formula & space group & theory & result \\
\hline
cubic thulium monotelluride & Fm-3m & r2SCAN+rVV10 & unit cell volume (8 atoms) 218.6 Å³ \\
cubic Pa$_{3}$Ir$_{3}$Sb$_{4}$ & I-43d & r2SCAN & volume of the conventional unit cell (40 atoms) 897.6 Å³ \\